ZrTi2N2 (space group R-3m) by r²SCAN -> volume 12 A^3/atom
CaCu4Zn2 (space group Pnma, no. 62) by r²SCAN -> volume 15 A^3/atom
CdHg2Zn2S5 (space group R3m, no. 160) by MACE-MPA-0+D3(BJ) (machine-learned potential) -> volume 23 A^3/atom
PrCo4B4 (space group P4_2/n, no. 86) by r²SCAN -> volume 10 A^3/atom
CrC (space group Fm-3m, no. 225) by PBEsol -> volume 8 A^3/atom
HfPd6Sn (space group P4/mmm, no. 123) by BEEF-vdW -> volume 17 A^3/atom
A-site-ordered BaLaMn2O6 by r2SCAN+U -> volume 12 A^3/atom
Ag3O2 (space group R-3m) by r²SCAN -> volume 17 A^3/atom
WHfTiO6 (space group P1, no. 1) by MACE-MPA-0 (machine-learned potential) -> volume 22 A^3/atom
YGaH6 (space group R-3m, no. 166) by LDA -> volume 8 A^3/atom
Zr4N (space group Cmmm, no. 65) by r²SCAN -> volume 20 A^3/atom
Au3Sn (space group Fm-3m, no. 225) by PET-OMat-S (machine-learned potential) -> volume 20 A^3/atom